First-principles data

Crystal  Symmetry  System  Theory  Result
La2Cu2O5  Pbam  In substituting for Cu, 1 in 8  PBEsol  density of states within about 0.4 eV of the Fermi energy 0.213 states/eV per atom
ThTcCo  Imma  double counting: fixed, kelvin: 300  PBEsol+DMFT at 300 K with a fixed double counting, paramagnetic  E_g (DMFT, paramagnetic) 0.0 eV; mass enhancement m*/m from DFT+DMFT 1.60; Sommerfeld parameter γ per f.u. in dynamical mean-field theory (DMFT) 16.3 mJ/(mol K²); largest long-time local moment (z component, paramagnetic DMFT) 0.40 Bohr magnetons; largest equal-time local moment ⟨m_z²⟩^(1/2) from dynamical mean-field theory (DMFT) 1.74 Bohr magnetons
Ag4Mg3  I4/mmm  (112) slab  r2SCAN  γ_surf 1.02 J/m2
ZnCr2O4(100) covered by ZnGa2O4(100)  -  -  r2SCAN+rVV10  smallest cross-interface atomic separation 1.96 Å; interface dipole Δ 0.337 eV
Mo2RuSi  Immm  -  r2SCAN  volume-specific absorption cross-section σ_abs/V of a small sphere in H₂O (400–700 nm) 7.8 μm²/μm³; volume-specific absorption cross-section σ_abs/V of a small sphere in H₂O (700–1350 nm) 4.1 μm²/μm³
Na2NiV2O4F6·2H2O  P21/c  -  r2SCAN+U  rms displacement of V along the a axis at 298 K 0.079 Å; rms displacement of V along the b axis at 298 K 0.083 Å; rms vibrational amplitude of vanadium in the c direction at 298 K 0.093 Å; rms displacement of O along the a axis at 298 K 0.110 Å; rms displacement of O along the b axis at 298 K 0.118 Å; rms vibrational amplitude of oxygen in the c direction at 298 K 0.125 Å
Cu2Ni2InSb  Imm2  1 + 1 superlattice  MACE-MPA-0 (machine-learned potential)  highest phonon frequency at q = 0 for the cell used in the calculation 271.0 cm^-1
CCa3Ir2  C2/c  -  r2SCAN  average net Bader charge per Ca atom 1.35 e; average net Bader charge per Ir atom -1.51 e; average net Bader charge per C atom -1.03 e